compound & space group & functional & result \\
\hline
Ti8Si2C3N3 & P-3m1 & r²SCAN & spectral width of the hyperbolic regime 0.00 eV; mean ε2 over 800–2500 nm (interband only, no Drude term) 43 \\
Sc$_2$Te$_3$ & R$\bar{3}$ & r2SCAN+rVV10 and r2SCAN & Fröhlich polaron coupling constant for holes 0.424; hole polaron stabilization energy 13 meV; polaron-renormalised hole mass 0.28 m_e; mean LO phonon frequency ω$_{LO}$ 30 meV \\